Simulation summary

Cu2InGaSe4 (No. 82) / PET-MAD-S 1.6 (machine-learned potential) / unit-cell volume (16 atoms) 400.5 Å³